HfGa2-type Al2Ti, +1.5% biaxial strain in the (001) plane, other dimensions held / PBEsol+DMFT / γ_el: 2.685 mJ/(mol K²)
Ti4GeSiC2 (space group P-6m2) / r2SCAN meta-GGA / ΔE_hull: 38 meV/atom / atomisation energy per atom: 6.19 eV atom⁻¹ / density of states at the Fermi level: 0.37 per eV per atom / bare electronic specific heat coefficient γ: 7.04 mJ/(mol K²) / mass per unit volume: 5.02 g cm⁻³
Cs3CeNp3S8 (cesium cerium neptunium sulfide) (space group R-3m) / r²SCAN+rVV10 / ΔE_hull: 4 meV/atom / atomisation energy per atom: 5.05 eV atom⁻¹ / density of states at the Fermi level: 0.55 per eV per atom / bare electronic specific heat coefficient γ: 19.5 mJ/(mol K²) / mass per unit volume: 5.24 g cm⁻³ / heat of formation with spin-orbit effects included: -1.940 eV atom⁻¹
B2 RuZr (space group Pm-3m) / r2SCAN meta-GGA / ΔE_hull: 0.0 meV/atom / atomisation energy per atom: 6.71 eV atom⁻¹ / density of states at the Fermi level: 0.23 per eV per atom / bare electronic specific heat coefficient γ: 1.10 mJ/(mol K²) / mass per unit volume: 9.22 g cm⁻³
Li2Se3Si (space group Cmc21) / r²SCAN+D4, harmonic / upper bound over lower bound of the lowest forbidden phonon frequency range (DFT-r2SCAN, 1 if there is none): 1.14 / vibrational zero-point energy at the r²SCAN level: 43.1 meV/atom / vib. entropy (298 K, r2SCAN): 180.0 J/(mol K)
Ba2TbNbO6 (barium terbium niobium oxide) (space group I4/m) / r2SCAN meta-GGA / constant-volume heat capacity at 50 K: 56 J/(mol K) / constant-volume heat capacity at 100 K: 116 J/(mol K) / constant-volume heat capacity at 200 K: 180 J/(mol K) / constant-volume heat capacity at 298 K: 209 J/(mol K) / constant-volume heat capacity at 600 K: 237 J/(mol K) / constant-volume heat capacity at 1000 K: 245 J/(mol K)
Ba2PaO4 (barium protactinium oxide) (space group Pbam) / r2SCAN meta-GGA / constant-volume heat capacity at 50 K: 42.0 J/(mol K) / constant-volume heat capacity at 100 K: 87.5 J/(mol K) / constant-volume heat capacity at 200 K: 136.5 J/(mol K) / constant-volume heat capacity at 298 K: 154.7 J/(mol K) / constant-volume heat capacity at 600 K: 169.4 J/(mol K) / constant-volume heat capacity at 1000 K: 172.9 J/(mol K)
intermetallic ZrPd2Au(100) (space group I4/mmm), 6.0 Å film / PBEsol+DMFT / γ_el: 11.700 mJ/(mol K²)
LaPd4Sn6, (001) film, about 10 Å thick (on the ordered crystal's own axes), with In for the outermost Sn / PBEsol+DMFT / γ_el: 12.58 mJ/(mol K²)
CaSi2 (space group P4332) / PET-OMAD-S (machine-learned potential) / lowest zone-center optical phonon frequency (negative if imaginary): 62.60 cm-1 / average linear CTE at 300 K: 10.67 ppm/K / Grüneisen parameter at 300 K: 1.252 / constant-pressure heat capacity (Cp) at 300 K: 66.54 J/(mol K) / S_298.15: 82.02 J/(mol K)
intermetallic Ti2NiRu (space group P4/mmm) / r2SCAN meta-GGA / ΔE_hull: 54 meV/atom / atomisation energy per atom: 5.64 eV atom⁻¹ / density of states at the Fermi level: 0.55 per eV per atom / bare electronic specific heat coefficient γ: 5.24 mJ/(mol K²) / mass per unit volume: 7.59 g cm⁻³
NiTi2V2N3 (nickel titanium vanadium nitride) (space group P21/m) / PET-OMat, harmonic, at constant volume, on a structure that the potential relaxed and DFT didn't / harmonic vibrational heat capacity at T = 298 K using a machine-learning force field (MLFF): 156.8 J/(mol K)
PrEr3S6 (praseodymium erbium sulfide) (space group P21/m) / r2SCAN meta-GGA / S_vib(50 K): 34 J/(mol K) / S_vib(100 K): 106 J/(mol K) / S_vib(200 K): 231 J/(mol K) / S_vib(298 K): 320 J/(mol K) / S_vib(600 K): 487 J/(mol K) / S_vib(1000 K): 613 J/(mol K)
intermetallic Nb4VW5 (space group P4/mmm) / r2SCAN meta-GGA / ΔE_hull: 48 meV/atom / atomisation energy per atom: 7.04 eV atom⁻¹ / density of states at the Fermi level: 0.66 per eV per atom / bare electronic specific heat coefficient γ: 15.5 mJ/(mol K²) / mass per unit volume: 13.63 g cm⁻³ / heat of formation with spin-orbit effects included: -0.009 eV atom⁻¹
Na2Cu2SnS4 (sodium copper tin sulfide) (space group C2/m) / r2SCAN meta-GGA / ΔE_hull: 40 meV/atom / atomisation energy per atom: 3.51 eV atom⁻¹ / density of states at the Fermi level: 0.03 per eV per atom / bare electronic specific heat coefficient γ: 0.63 mJ/(mol K²) / mass per unit volume: 4.03 g cm⁻³ / heat of formation with spin-orbit effects included: -0.732 eV atom⁻¹
SrCa3Mg8 (space group R3m) / r2SCAN meta-GGA / ΔE_hull: 7 meV/atom / atomisation energy per atom: 1.93 eV atom⁻¹ / density of states at the Fermi level: 0.65 per eV per atom / bare electronic specific heat coefficient γ: 18.5 mJ/(mol K²) / mass per unit volume: 1.91 g cm⁻³
ScMg2Zr4 (space group Cmmm) / r2SCAN meta-GGA / ΔE_hull: 105 meV/atom / atomisation energy per atom: 4.24 eV atom⁻¹ / density of states at the Fermi level: 0.83 per eV per atom / bare electronic specific heat coefficient γ: 13.72 mJ/(mol K²) / mass per unit volume: 4.57 g cm⁻³
intermetallic IrRu (space group Pmma) / PBEsol+DMFT / γ_el: 4.506 mJ/(mol K²)
ThRh2Si2 (thorium rhodium silicide) (space group I4/mmm) / r2SCAN meta-GGA / constant-volume heat capacity at 50 K: 28.0 J/(mol K) / constant-volume heat capacity at 100 K: 65.5 J/(mol K) / constant-volume heat capacity at 200 K: 101.0 J/(mol K) / constant-volume heat capacity at 298 K: 113.0 J/(mol K) / constant-volume heat capacity at 600 K: 121.5 J/(mol K) / constant-volume heat capacity at 1000 K: 123.5 J/(mol K)
Hf2B2O7 (space group Pnma) / a learned potential, harmonic, at constant volume, without any electrons' part, on a structure that the potential relaxed and DFT didn't / harmonic vibrational heat capacity at T = 298 K using a machine-learning force field (MLFF): 167 J/(mol K)
ZrRu4Si2 (zirconium ruthenium silicide) (space group Pnma) / r2SCAN meta-GGA / ΔE_hull: 0.0 meV/atom / atomisation energy per atom: 6.44 eV atom⁻¹ / density of states at the Fermi level: 0.22 per eV per atom / bare electronic specific heat coefficient γ: 3.57 mJ/(mol K²) / mass per unit volume: 9.13 g cm⁻³
NbN2 (niobium nitride) (space group C2/m) / PET-MAD, harmonic, on a structure that the potential relaxed and DFT didn't / edge ratio ν_high/ν_low of the lowest-lying vibrational band gap predicted by an ML potential (1 for a gapless spectrum): 1.04 / ZPE (MLIP): 79.3 meV/atom / MLIP vibrational entropy S_vib at 298 K: 44.7 J/(mol K)
intermetallic Fe5CoNi2 (space group I4/mmm), +1% biaxial strain in the (001) plane / PBEsol+DMFT / γ_el: 170.96 mJ/(mol K²)
intermetallic ZrCu2Zn (space group F-43m) / r2SCAN meta-GGA / ΔE_hull: 80 meV/atom / atomisation energy per atom: 3.91 eV atom⁻¹ / density of states at the Fermi level: 0.34 per eV per atom / bare electronic specific heat coefficient γ: 3.24 mJ/(mol K²) / mass per unit volume: 8.05 g cm⁻³